Within PET-MAD-S 1.6 (machine-learned potential), Sr4Au6GaSi in Fmm2 is found to have a maximum zone-centre vibrational frequency of the computational cell of 315.1 cm-1.

Within DFT (r2SCAN), Zr3Ru6SnGe2 in Immm is found to have a maximum zone-centre vibrational frequency of the computational cell of 255.9 cm-1 and an excess enthalpy over a mechanical mixture of Fm-3m ZrRu2Sn and Fm-3m ZrRu2Ge of 11.39 meV atom⁻¹.